Computed values

Within r2SCAN+U, orthorhombic CoPt3O6 (Cmmm) is found to have a C_V at 50 K of 27 J/(mol K), a C_V at 100 K of 72 J/(mol K), a C_V at 200 K of 138 J/(mol K), a C_V at 298 K of 180 J/(mol K), a C_V at 600 K of 227 J/(mol K) and a C_V at 1000 K of 241 J/(mol K).
tetragonal Y5Ni2Si (I4/mcm) was studied in DFT (r2SCAN), where its energy above the ground-state hull equals 40 meV/atom, its atomisation energy per atom equals 4.74 eV atom⁻¹, its electronic density of states at the Fermi level N(E_F) equals 0.87 per eV per atom, its bare electronic specific heat coefficient γ equals 16.32 mJ/(mol K²) and its calculated density equals 5.31 g/cm^3.
A film, in (110) orientation, of VPt8 (about 12 Å thick) was studied in PBEsol+DMFT, where its γ equals 24.876 mJ/(mol K²).
monoclinic PtSbSe4 (C2/m) was studied in r2SCAN+rVV10, where its energy above the ground-state hull equals 47 meV/atom, its atomisation energy per atom equals 3.58 eV atom⁻¹, its electronic density of states at the Fermi level N(E_F) equals 0.58 per eV per atom, its bare electronic specific heat coefficient γ equals 8.16 mJ/(mol K²), its calculated density equals 7.30 g/cm^3 and its ΔE_f with SOC equals -0.287 eV atom⁻¹.
Within DFT (r2SCAN), rhombohedral W6Mn7 (R-3m) is found to have an energy above the ground-state hull of 101 meV/atom, an atomisation energy per atom of 5.31 eV atom⁻¹, an electronic density of states at the Fermi level N(E_F) of 0.70 per eV per atom, a bare electronic specific heat coefficient γ of 21.4 mJ/(mol K²), a calculated density of 13.84 g/cm^3 and a ΔE_f with SOC of 0.106 eV atom⁻¹.
tetragonal Ti2FeRu (P4/mmm) was studied in DFT (r2SCAN), where its energy above the ground-state hull equals 12 meV/atom, its atomisation energy per atom equals 5.60 eV atom⁻¹, its electronic density of states at the Fermi level N(E_F) equals 0.29 per eV per atom, its bare electronic specific heat coefficient γ equals 2.72 mJ/(mol K²) and its calculated density equals 7.63 g/cm^3.
Within DFT (r2SCAN), tetragonal Ni12IrZn3 (P4/mmm) is found to have an energy above the ground-state hull of 15 meV/atom, an atomisation energy per atom of 4.29 eV atom⁻¹, an electronic density of states at the Fermi level N(E_F) of 0.78 per eV per atom, a bare electronic specific heat coefficient γ of 29.3 mJ/(mol K²), a calculated density of 10.17 g/cm^3 and a ΔE_f with SOC of -0.086 eV atom⁻¹.
Within r2SCAN+rVV10, monoclinic Y6Ge2As3Te (C2/m) is found to have an energy above the ground-state hull of 62 meV/atom, an atomisation energy per atom of 5.32 eV atom⁻¹, an electronic density of states at the Fermi level N(E_F) of 0.30 per eV per atom, a bare electronic specific heat coefficient γ of 8.5 mJ/(mol K²), a calculated density of 5.61 g/cm^3 and a ΔE_f with SOC of -1.498 eV atom⁻¹.
monoclinic Sr3Au2Zn4 (C2/m) was studied in DFT (r2SCAN), where its energy above the ground-state hull equals 16 meV/atom, its atomisation energy per atom equals 2.50 eV atom⁻¹, its electronic density of states at the Fermi level N(E_F) equals 0.60 per eV per atom, its bare electronic specific heat coefficient γ equals 12.78 mJ/(mol K²), its calculated density equals 6.77 g/cm^3 and its ΔE_f with SOC equals -0.501 eV atom⁻¹.
tetragonal V2CrB2 (P4/mbm) was studied in DFT (r2SCAN), where its energy above the ground-state hull equals 20 meV/atom, its atomisation energy per atom equals 5.76 eV atom⁻¹, its electronic density of states at the Fermi level N(E_F) equals 0.27 per eV per atom, its bare electronic specific heat coefficient γ equals 3.20 mJ/(mol K²) and its calculated density equals 6.17 g/cm^3.
monoclinic V2Mo8Al (C2/m) was studied in DFT (r2SCAN), where its energy above the ground-state hull equals 67 meV/atom, its atomisation energy per atom equals 5.37 eV atom⁻¹, its electronic density of states at the Fermi level N(E_F) equals 0.68 per eV per atom, its bare electronic specific heat coefficient γ equals 17.6 mJ/(mol K²) and its calculated density equals 8.99 g/cm^3.
orthorhombic CoSbTe (Pmn21) (on the lattice of IrSbTe) was studied in PBEsol+DMFT, where its γ equals 2.172 mJ/(mol K²).